Computed values

GaCoCr4S8 in F-43m / HSE06 (remark: other calculations of this phase find no net moment) / magnetic moment 14.0 μB/formula unit
FeCr2 in Cmcm / LDA (remark: another spin order may be lower) / magnetic moment 1.44 μB/formula unit
PdHgRbF6 in C2 / r2SCAN / magnetic moment 1.00 μB/formula unit
SnHgRb2 in Cmcm / r2SCAN / magnetic moment 0.00 μB/formula unit
LiNi2P2 in I4/mmm / PBE / magnetic moment 0.00 μB/formula unit
Be3OsLiSi in R3m / PBEsol / magnetic moment 0.00 μB/formula unit
NpIn2Br3F3 in Imm2 / r2SCAN / magnetic moment 0.00 μB/formula unit
SnPb2Cu in I4/mcm / r2SCAN / magnetic moment 0.00 μB/formula unit
Sr7Cu8MgO16 in C2/m / HSEsol / magnetic moment 0.00 μB/formula unit
PdFe2Cr3O8 in C2/m / PBE+U (remark: another spin order may be lower) / magnetic moment 16.00 μB/formula unit
Na5BrCl4 in R-3m / r2SCAN / magnetic moment 0.00 μB/formula unit
NdOBr in P4/nmm / r2SCAN+D3(BJ) (remark: other calculations of this phase find no net moment) / magnetic moment 3.0 μB/formula unit
Co15Fe2La2 in R-3m / r2SCAN / magnetic moment 30.55 μB/formula unit
FeDy2SbO7 in Imma / r2SCAN+U (remark: 4f moments left out) / magnetic moment 0.00 μB/formula unit
Fe2Ni3O6 in C2/m / r2SCAN / magnetic moment 4.00 μB/formula unit
SnFeMgF6 in C2 / r2SCAN+U / magnetic moment 4.00 μB/formula unit